First-principles data

Q: What does r2SCAN+D3(BJ) give for magnesium thioaluminate in R-3m?
A: The unit cell volume (hexagonal axes) is 426.5 Å³ and the number of formula units Z is 3.

Q: What does GGA-PBE give for Gd2Co2AlAs in P4mm?
A: The unit cell volume (6 atoms) is 113.3 Å³ and the volume per atom is 18.89 Å³.

Task: estimate the GGA-PBEsol result for ZrTiSi2 in P21/m.
Answer: unit cell volume 127.7 Å³, number of formula units Z 2 and volume per atom 15.97 Å³

Task: estimate the HSE result for Cs3LaCl6 in R-3c.
Answer: unit cell volume (hexagonal axes, Z = 6) 2577 Å³

Q: What does GGA-PBEsol give for In2PSb in Pmn21?
A: The unit cell volume is 237.1 Å³, the number of formula units Z is 2 and the volume per atom is 29.64 Å³.

Q: What does EAM (force field) give for TaPtCu2 in Pmmn?
A: The unit cell volume (Z = 2) is 107.9 Å³.

Q: What does DFT-LDA give for InGaN2 in P3m1?
A: The unit cell volume (4 atoms) is 52.66 Å³.

Task: estimate the r²SCAN result for Sr4V4O11 in R-3m.
Answer: unit cell volume (hexagonal axes, 57 atoms) 746.1 Å³ and volume per atom 13.09 Å³

Q: What does GGA-PBE give for TaTi2NiSi4 in Pm?
A: The unit cell volume is 115.2 Å³ and the number of formula units Z is 1.

Task: estimate the DFT-LDA result for trigonal elemental selenium in P3221.
Answer: unit cell volume (3 atoms) 69.25 Å³ and volume per atom 23.08 Å³

Q: What does r²SCAN give for NaCdP in P63mc?
A: The unit cell volume is 152.0 Å³ and the number of formula units Z is 2.

Q: What does PET-OMat-S (machine-learned potential) give for Be2Zn in Fd-3m?
A: The unit cell volume is 238.3 Å³ and the number of formula units Z is 8.